GFN1-xTB (tight binding) gives As2Ga3P in Cm, no. 8 a cell volume V of 563.2 Å³ and a number of formula units Z of 4.
DFT (PBE) predicts that ErSi2 in P6/mmm, no. 191 has a unit cell volume (Z = 1) of 56.25 Å³.
DFT (PBE) predicts that N8Si3Zr3 in C2, no. 5 has a cell volume V of 337.9 Å³ and a number of atoms in the cell of 28.
DFT (PBEsol) predicts that Cr2PtPdNi2 in P4/mmm (remark: not the ground state; doubtful) has a volume of the conventional unit cell of 73.02 Å³ and a number of atoms in the cell of 6.
r2SCAN meta-GGA predicts that Cu2InSn in Pmc2_1, no. 26 has a volume of the conventional unit cell of 142.2 Å³, a number of atoms in the cell of 8 and a volume per atom of 17.77 Å³.
PET-MAD-S 1.6 (machine-learned potential) predicts that Ag2CdCu2InSc2 in P-4m2, no. 115 has a unit-cell volume of 141.3 Å³, a number of formula units Z of 1 and a volume per atom of 17.66 Å³.
DFT (PBEsol) predicts that K2O3Se in P-3m1, no. 164 has a volume of the unit cell (12 atoms) of 228.6 Å³.
r2SCAN meta-GGA gives CNi2SiY2 in Immm, no. 71 a cell volume V of 199.0 Å³, a number of atoms in the cell of 12 and a volume per atom of 16.58 Å³.
r2SCAN meta-GGA gives GaNbZn2 in Cmcm, no. 63 a volume of the unit cell (16 atoms) of 243.7 Å³.
DFT (PBEsol) predicts that body-centered cubic V has a unit cell volume of 25.92 Å³ and a number of atoms in the cell of 2.
MACE-MPA-0 (machine-learned potential) predicts that GaAlCO in P3m1 (remark: doubtful: it relaxed to a cell whose proportions differ from the given one's by over 8%) has a volume of the conventional unit cell of 49.09 Å³ and a number of atoms in the cell of 4.
HSE06 hybrid DFT gives Li2Zn3Al in R-3m a unit cell volume (hexagonal axes, 18 atoms) of 294.8 Å³.
r²SCAN+rVV10 predicts that Ag2Ga2S3Se in C2, no. 5 has a cell volume of 351.8 Å³, a number of atoms in the cell of 16 and a volume per atom of 21.99 Å³.
HSE06+D3 predicts that Cl6InP in P312, no. 149 has a unit cell volume of 210.4 Å³ and a number of formula units Z of 1.
r2SCAN meta-GGA gives monoclinic O2Zr in P2_1/c, no. 14 a unit cell volume of 141.7 Å³ and a number of atoms in the cell of 12.
r2SCAN meta-GGA predicts that AuI4KO12 in P1, no. 1 has a volume of the unit cell of 298.8 Å³, a number of atoms in the cell of 18 and a volume per atom of 16.60 Å³.